Computed values

When MoO3 [Pm-3m] is calculated with DFT-r2SCAN, the cell volume V is 54.44 Å³, the number of atoms in the cell is 4 and the volume per atom is 13.61 Å³. We ran DFT-r2SCAN on AgK3S4Sn [P2/c] and found that its cell volume V (18 atoms) is 552.4 Å³ and its volume per atom is 30.69 Å³. When LuO3Sc [Pnma] is calculated with DFT-r2SCAN, the cell volume V (Z = 4) is 238.0 Å³ and the volume per atom is 11.90 Å³. We ran r2SCAN+rVV10 on BeS5Zn4 [I-4m2] and found that its cell volume V (Z = 2) is 365.8 Å³ and its volume per atom is 18.29 Å³.